DFT results

- ordered ZnSnAs₀.₅Sb₀.₅Bi (#1): SevenNet-l3i5 (machine-learned potential) conventional cell volume 259.9 Å³, number of atoms in the cell 8, volume per atom 32.48 Å³
- W (wolfram) (#229): DFT-PBE conventional cell volume 32.22 Å³, number of atoms in the cell 2
- Ru2GeSi (Pmc21): MACE-MPA-0 (machine-learned potential) conventional cell volume (8 atoms) 115.4 Å³, volume per atom 14.43 Å³
- C1 Fe2 Nd2 Si2 (#12): DFT-r2SCAN conventional cell volume (14 atoms) 240.2 Å³